r2SCAN+D3(BJ) run on Cd3PtBa (space group I4mm) finished: volume = 25.4 Å³ per atom